First-principles data

Crystal  Symmetry  Method  Raman shift of the strongest line [1/cm]  Raman peak area percent (strongest line)  Scattering efficiency per unit path length and solid angle of the strongest Raman peak [×10⁻⁹ per cm per sr]  Raman efficiency summed over all modes [×10⁻⁹ per cm per sr]  Average high-frequency dielectric constant ε∞
orthorhombic YNbPt2Sn2  Pmn21  r2SCAN meta-GGA  234  32  7100  22000  17.99
trigonal ordered Mg0.5Cd0.5S  P3m1  r2SCAN meta-GGA  65  68  170  250  4.50
monoclinic Lu15ScO24  C2  r2SCAN meta-GGA  392  20  34  170  3.90
cubic FeZrTe  F-43m  r2SCAN meta-GGA  237  77  8600  11000  18.62
trigonal ordered CdSe0.5S0.5  P3m1  r2SCAN+rVV10 and r2SCAN  130  41  81  200  5.89
monoclinic AuPS2  Pm  r2SCAN+rVV10 and r2SCAN  113  33  3100  9500  7.15
orthorhombic Si2(CN2)N2  Aea2  r2SCAN meta-GGA  1626  42  130  310  3.34